First-principles data

When MgAl2VO6 (#1) is calculated with HSE06 hybrid DFT, the theoretical least direct gap is 3.15 eV.

We ran r²SCAN+U on Sr2CrNbO6 (#194) and found that its theoretical least direct gap is 2.16 eV.

We ran HSEsol on 9R-BaRuO3 (#166) and found that its theoretical least direct gap is 1.49 eV.

When Sr3MoO6 (R-3) is calculated with HSE06 hybrid DFT, the theoretical least direct gap is 3.92 eV and the theoretical band gap with spin-orbit coupling is 3.91 eV.